CePd2Al8 in C2/m by r2SCAN meta-GGA => number of electrons in occupied 5d states per Ce atom 2.5, mean energy of the filled cerium 5d states measured from the Fermi level -2.59 eV, number of electrons in occupied 4f states per Ce atom 1.2, mean energy of the filled cerium 4f states measured from the Fermi level -0.37 eV, number of electrons in occupied 4d states per Pd atom 9.3, mean energy of the filled palladium 4d states measured from the Fermi level -4.55 eV
BiGaAl2O6 in C2/c by r2SCAN meta-GGA => number of electrons in occupied 4p states per Ga atom 0.7, gallium 4p band centre (filled states only, valence band top at zero) -3.76 eV, number of electrons in occupied 3p states per Al atom 0.7, aluminum 3p band centre (filled states only, valence band top at zero) -3.81 eV, number of electrons in occupied 2p states per O atom 5.1, oxygen 2p band centre (filled states only, valence band top at zero) -2.72 eV
Mg3In12Sn in P4/mmm, #123 by r2SCAN meta-GGA => number of electrons in occupied 5s states per In atom 1.3, mean energy of the filled indium 5s states measured from the Fermi level -4.82 eV, number of electrons in occupied 5p states per In atom 2.0, mean energy of the filled indium 5p states measured from the Fermi level -3.51 eV, number of electrons in occupied 5s states per Sn atom 1.6, mean energy of the filled tin 5s states measured from the Fermi level -6.37 eV
HfTi2Se in Cmcm by r2SCAN meta-GGA => number of electrons in occupied 5d states per Hf atom 3.3, mean energy of the filled hafnium 5d states measured from the Fermi level -2.07 eV, number of electrons in occupied 3d states per Ti atom 3.0, mean energy of the filled titanium 3d states measured from the Fermi level -1.52 eV, number of electrons in occupied 4p states per Se atom 4.4, mean energy of the filled selenium 4p states measured from the Fermi level -6.22 eV
BaPtGa4 in Cmcm, #63 by r2SCAN meta-GGA => number of electrons in occupied 5p states per Ba atom 5.9, mean energy of the filled barium 5p states measured from the Fermi level -13.12 eV, number of electrons in occupied 5d states per Pt atom 8.9, mean energy of the filled platinum 5d states measured from the Fermi level -3.83 eV, number of electrons in occupied 4s states per Ga atom 1.3, mean energy of the filled gallium 4s states measured from the Fermi level -5.81 eV
Sn2GeSe3 in Immm, #71 by r²SCAN+rVV10 => number of electrons in occupied 4p states per Se atom 4.4, mean energy of the filled selenium 4p states measured from the Fermi level -3.75 eV
ordered Hf2Ga0.5Al0.5 in P4/mcc, #124 by r2SCAN meta-GGA => number of electrons in occupied 3p states per Al atom 2.5, mean energy of the filled aluminum 3p states measured from the Fermi level -2.29 eV
LaCeAl2O6 in R32, #155 by r²SCAN+U => number of electrons in occupied 5d states per La atom 1.1, lanthanum 5d band centre (filled states only, valence band top at zero) -4.76 eV, number of electrons in occupied 4f states per La atom 0.2, lanthanum 4f band centre (filled states only, valence band top at zero) -3.79 eV, number of electrons in occupied 5d states per Ce atom 1.1, cerium 5d band centre (filled states only, valence band top at zero) -4.75 eV
Pt12In3Sn in P4/mmm, #123 by r2SCAN meta-GGA => number of electrons in occupied 5d states per Pt atom 9.0, mean energy of the filled platinum 5d states measured from the Fermi level -3.15 eV, number of electrons in occupied 5s states per In atom 1.2, mean energy of the filled indium 5s states measured from the Fermi level -6.28 eV, number of electrons in occupied 5p states per In atom 2.0, mean energy of the filled indium 5p states measured from the Fermi level -4.69 eV
Sr2AgZn in P21/m, #11 by r2SCAN meta-GGA => number of electrons in occupied 4d states per Ag atom 9.9, mean energy of the filled silver 4d states measured from the Fermi level -5.08 eV, number of electrons in occupied 3d states per Zn atom 10, mean energy of the filled zinc 3d states measured from the Fermi level -7.45 eV
Sc3NiPd2Ga3 in P-62m, #189 by r2SCAN meta-GGA => number of electrons in occupied 3d states per Sc atom 1.8, mean energy of the filled scandium 3d states measured from the Fermi level -2.17 eV, number of electrons in occupied 3d states per Ni atom 8.9, mean energy of the filled nickel 3d states measured from the Fermi level -1.89 eV, number of electrons in occupied 4d states per Pd atom 9.2, mean energy of the filled palladium 4d states measured from the Fermi level -3.77 eV
MnNiRhIn in F-43m, #216 by r2SCAN meta-GGA => number of electrons in occupied 5s states per In atom 1.2, mean energy of the filled indium 5s states measured from the Fermi level -6.81 eV, number of electrons in occupied 5p states per In atom 2.5, mean energy of the filled indium 5p states measured from the Fermi level -3.71 eV
Y2NiRhGa4 in Amm2, #38 by r2SCAN meta-GGA => number of electrons in occupied 4s states per Ga atom 1.1, mean energy of the filled gallium 4s states measured from the Fermi level -6.64 eV, number of electrons in occupied 4p states per Ga atom 2.2, mean energy of the filled gallium 4p states measured from the Fermi level -2.87 eV
Sr3In4Pb in Cmcm by r2SCAN meta-GGA => number of electrons in occupied 6p states per Pb atom 3.6, mean energy of the filled lead 6p states measured from the Fermi level -1.96 eV
C11H11IN2O2 in P-1 by r²SCAN+rVV10 => number of electrons in occupied 2p states per C atom 2.7, carbon 2p band centre (filled states only, valence band top at zero) -5.19 eV, number of electrons in occupied 1s states per H atom 0.6, hydrogen 1s band centre (filled states only, valence band top at zero) -5.64 eV, number of electrons in occupied 2p states per O atom 4.6, oxygen 2p band centre (filled states only, valence band top at zero) -3.71 eV
AgBiSF2 in Cmcm, #63 by r2SCAN meta-GGA => number of electrons in occupied 4d states per Ag atom 9.8, silver 4d band centre (filled states only, valence band top at zero) -2.73 eV, number of electrons in occupied 6s states per Bi atom 1.9, bismuth 6s band centre (filled states only, valence band top at zero) -8.95 eV, number of electrons in occupied 6p states per Bi atom 1.3, bismuth 6p band centre (filled states only, valence band top at zero) -3.92 eV
Mg2In3Sn in Fmmm, #69 by r2SCAN meta-GGA => number of electrons in occupied 5s states per In atom 1.4, mean energy of the filled indium 5s states measured from the Fermi level -5.19 eV, number of electrons in occupied 5p states per In atom 2.2, mean energy of the filled indium 5p states measured from the Fermi level -3.18 eV, number of electrons in occupied 5s states per Sn atom 1.6, mean energy of the filled tin 5s states measured from the Fermi level -7.07 eV
CaPdBi2 in P4/nmm, #129 by r²SCAN+rVV10 => number of electrons in occupied 4d states per Pd atom 9.4, mean energy of the filled palladium 4d states measured from the Fermi level -3.11 eV, number of electrons in occupied 6s states per Bi atom 1.8, mean energy of the filled bismuth 6s states measured from the Fermi level -10.99 eV, number of electrons in occupied 6p states per Bi atom 3.6, mean energy of the filled bismuth 6p states measured from the Fermi level -2.64 eV
Y2NiGa in P4/mmm, #123 by r2SCAN meta-GGA => number of electrons in occupied 4p states per Ga atom 2.3, mean energy of the filled gallium 4p states measured from the Fermi level -1.98 eV
CrSbF4 in Pmn21, #31 by r²SCAN+U => number of electrons in occupied 3d states per Cr atom 4.2, chromium 3d band centre (filled states only, valence band top at zero) -2.80 eV, number of electrons in occupied 5s states per Sb atom 1.8, antimony 5s band centre (filled states only, valence band top at zero) -8.00 eV, number of electrons in occupied 5p states per Sb atom 1.9, antimony 5p band centre (filled states only, valence band top at zero) -3.12 eV
BaAuSb in P63/mmc, #194 by r²SCAN+rVV10 => number of electrons in occupied 5p states per Sb atom 4.4, mean energy of the filled antimony 5p states measured from the Fermi level -2.78 eV
Sr6Pd3Pt in P21/m, #11 by r2SCAN meta-GGA => number of electrons in occupied 4d states per Pd atom 9.7, mean energy of the filled palladium 4d states measured from the Fermi level -2.65 eV, number of electrons in occupied 5d states per Pt atom 9.6, mean energy of the filled platinum 5d states measured from the Fermi level -2.63 eV
ZrTi2AgN in P4/mmm, #123 by r2SCAN meta-GGA => number of electrons in occupied 2p states per N atom 4.2, mean energy of the filled nitrogen 2p states measured from the Fermi level -5.18 eV
C10H30N4NiO6 in P-1, #2 by r²SCAN+rVV10 => number of electrons in occupied 2p states per C atom 2.7, carbon 2p band centre (filled states only, valence band top at zero) -6.28 eV, number of electrons in occupied 2p states per O atom 4.8, oxygen 2p band centre (filled states only, valence band top at zero) -4.70 eV